Computed values

We ran WC on Pu2Pt2In (space group #127) (remark: not the ground state) and found that its calculated electronic band gap is 0.00 eV.
We ran HSE06+SOC on electrons in Ba2ZnTeO6 (space group R-3m) and found that its thermopower at 300 K for a doping level of 1e+18 cm⁻³ is -375 μV/K, its thermopower at 300 K for a doping level of 1e+19 cm⁻³ is -188 μV/K and its thermopower at 300 K for a doping level of 1e+20 cm⁻³ is -59 μV/K.
We ran r2SCAN meta-GGA on CaTi4N6 (space group #63) and found that its energy above the convex hull is 0.0 meV per atom, its E_coh per atom is 6.19 eV per atom and its calculated density is 4.49 g/cm³.
When SrGaIrO5 (space group #15) is calculated with r2SCAN meta-GGA, the shortest Ga–O bond length is 1.82 angstrom, the shortest Ir–O bond length is 1.93 angstrom and the shortest Sr–O bond length is 2.45 angstrom.
We ran r2SCAN meta-GGA on CaZn2Ti2O7 (space group #44) and found that its average QTAIM charge of Ca is 1.63 e, its average QTAIM charge of Zn is 1.32 e, its average QTAIM charge of Ti is 2.28 e and its average QTAIM charge of O is -1.26 e.
When BaCuCl3 (space group P21/c) is calculated with HSE06 hybrid DFT, the calculated direct band gap is 4.48 eV.
We ran r2SCAN+rVV10 on the rutile iridium oxide (110)/rhombohedral bismuth telluride (0001) interface and found that its shortest nearest-neighbor distance across the interface is 2.17 angstrom.
We ran r2SCAN meta-GGA on LiBiZnF6 (space group #163) and found that its density of states effective mass for electrons is 0.75 m0, its conduction-band effective DOS at 300 K is 1.6e+19 cm^-3, its gap to the next-higher conduction band is 0.84 eV, its m_h* is 1.3 m0, its density of states effective mass of holes is 2.1 m0 and its effective density of states in the valence band at 300 K is 7.4e+19 cm^-3.